{"formula": "SrLuIO6", "sg": "P-31c", "xc": "DFT (r2SCAN)", "number of electrons in occupied 2p states per O atom": 5.0, "centre of gravity of the occupied O 2p states with respect to the top of the valence band [eV]": -2.09}
{"formula": "RbScGeBr5Cl", "sg": "P1", "xc": "DFT (PBEsol)", "G_VRH [GPa]": 4.91, "Hill Young's modulus E_H [GPa]": 13.12, "maximum phonon frequency at Γ (simulation cell) [cm^-1]": 282.2, "energy relative to the composition-weighted average of RbScGeCl6 and RbScGeBr6 in their P312 forms [meV per atom]": -0.495, "VRH Poisson's ratio": 0.336, "longitudinal sound velocity v_l (polycrystalline) [km/s]": 2.418}
{"formula": "Na2SrPbCl6", "sg": "R3", "xc": "r2SCAN+rVV10", "hole effective mass in the ab plane [mₑ]": 5.2, "hole mass parallel to the c-axis [mₑ]": 17}
{"formula": "YScPdZn", "sg": "F-43m", "xc": "DFT (r2SCAN)", "unscreened plasma energy of the conduction electrons [eV]": 4.69, "first (lowest) plasmon energy [eV]": 12.11, "quasi-static Q_LSPR (−ε_1/ε_2) at 633 nm": 0.62, "solar-weighted absorptance of an optically thick sample [%]": 40, "T_lum (film thickness 10 nm) [%]": 53, "mean ε2 over 800–2500 nm (interband only, no Drude term)": 24}
{"formula": "Ca2MnS3", "sg": "C2/m", "case": "at 4 GPa", "xc": "hybrid DFT (HSE06)", "net magnetic moment μ [μ_B/atom]": 0.00}
{"formula": "FeZr2S4", "sg": "Cm", "xc": "DFT (r2SCAN)", "shear modulus [GPa]": 35.4, "elastic modulus [GPa]": 90.7, "negative ratio of transverse to axial strain": 0.28, "density [g cm⁻³]": 4.36, "modulus of hydrostatic compression [GPa]": 68.8, "universal elastic anisotropy index": 1.5}
{"formula": "CrN2", "sg": "P-6m2", "case": "electrons", "xc": "r2SCAN+SOC", "remark": "The undoped crystal's own electrons and holes change the coefficient by 10 μV/K or more up to 10¹⁸ per cm³ at 600 K and up to 10²⁰ at 900 K, and the second set's often at heavier doping and lower temperature too. Those values, of which some even have their sign reversed, hang on the gap, and on giving electrons and holes the same relaxation time. r2SCAN usually makes a gap too narrow. HSE06 gives these bands a gap of 0.47 eV", "(S²σ/τ)_max at T = 300 K [×10¹⁰ W/(m K² s)]": 9.0, "(S²σ/τ)_max at T = 600 K [×10¹⁰ W/(m K² s)]": 37, "(S²σ/τ)_max at T = 900 K [×10¹⁰ W/(m K² s)]": 72}
{"formula": "Cu5InSe4", "sg": "P1", "xc": "r2SCAN+rVV10", "density [g cm⁻³]": 6.42, "E_hull (compound itself excluded from the hull) [meV per atom]": 66, "cohesive energy [eV per atom]": 3.65}
{"formula": "β-Si3N4", "case": "C_{Si}–C_{Si}", "xc": "hybrid DFT (HSE06)", "remark": "C_Si–C_Si(-4) may not be converged", "trap level E_t − E_v (2-/4-) [eV]": 4.56, "trap depth E_c − E_t (2-/4-) [eV]": 1.21}
{"formula": "MgPd14In", "sg": "P4/mmm", "xc": "DFT (r2SCAN)", "lightness (L*)": 85, "a* (CIELAB colour)": 1, "color parameter b*": 4, "C* value in CIELAB color space": 4}
{"formula": "Zr5Si3", "sg": "I4/mcm", "xc": "DFT (r2SCAN)", "DOS at the Fermi level [per eV per atom]": 0.49}
{"formula": "ZrNiSn half-Heusler", "xc": "DFT (r2SCAN)", "density [g cm⁻³]": 7.81, "E_hull (compound itself excluded from the hull) [meV per atom]": -204, "cohesive energy [eV per atom]": 5.29, "lab value": "density = 7.81 g/cm³ (MgAgAs type, X-ray density, X-ray powder diffraction)"}
{"formula": "Ni4AlGe3", "sg": "Im-3m", "xc": "PET-OMat-S (machine-learned potential)", "G_VRH [GPa]": 18.74, "Hill Young's modulus E_H [GPa]": 53.75, "maximum phonon frequency at Γ (simulation cell) [cm^-1]": 275.8, "energy relative to the composition-weighted average of NiAl and NiGe in their Pm-3m forms [meV per atom]": 9.377, "VRH Poisson's ratio": 0.434, "longitudinal sound velocity v_l (polycrystalline) [km/s]": 4.516}
{"formula": "Cu2MnTiS4", "sg": "I-42m", "xc": "DFT (r2SCAN)", "Néel transition temperature [K]": 4.2, "mean-field critical temperature [K]": 19, "Θ_CW [K]": -46, "spin-wave bandwidth [meV]": 2.2}
{"formula": "ScZnIn2", "sg": "Cmcm", "xc": "DFT (r2SCAN)", "DOS at the Fermi level [per eV per atom]": 0.31}
{"formula": "In2AlAs3", "sg": "I-4m2", "xc": "r2SCAN and r2SCAN+rVV10", "static k value": 13.1}
{"formula": "Al2Se3", "sg": "P3m1", "xc": "r2SCAN+rVV10", "mean onsite force constant of the aluminum atoms [N/m]": 146, "mean onsite force constant of the selenium atoms [N/m]": 134}
{"formula": "Ti8S3", "sg": "C2/m", "xc": "DFT (r2SCAN)", "average QTAIM charge of Ti [e]": 0.64, "average QTAIM charge of S [e]": -1.71}
{"formula": "CaGa2S4", "sg": "Fddd", "case": "Si on Ga's site, site 32h at 0.12 0.26 0.75, in the growth that favours it most", "xc": "r2SCAN with HSE06 band edges", "E_form (E_F at midgap) [eV]": 0.29}
{"formula": "Ba6Ni5O15", "sg": "R32", "case": "point defect Au_{Ni} (site 2 of 3), 1 in 5", "xc": "DFT (r2SCAN)", "remark": "doubtful: the cell's symmetry or starting geometry may have kept it from a lower structure", "calculated largest gap near E_F [eV]": 0.665, "calculated energy gap between occupied and unoccupied states [eV]": 0.000}
{"formula": "ordered Cd0.8Zn0.2O(010)", "sg": "Cmc21", "xc": "DFT (r2SCAN)", "surface ionization potential [eV]": 5.68}
{"formula": "K3Al2As3", "sg": "P21/m", "case": "point defect C_{As}, site 2e at 0.31 0.25 0.47", "xc": "hybrid DFT (HSE06)", "remark": "further charges may be stable", "trap level E_t − E_v (0/-) [eV]": 0.52, "trap depth E_c − E_t (0/-) [eV]": 1.57}
{"formula": "VMoRhIr", "sg": "Pmmm", "xc": "DFT (r2SCAN)", "compression modulus [GPa]": 293}
{"formula": "LiMg2Tl", "sg": "Fm-3m", "case": "neutral point defect V_{Mg}, Mg-rich", "xc": "DFT (r2SCAN)", "E_f [eV]": -0.47}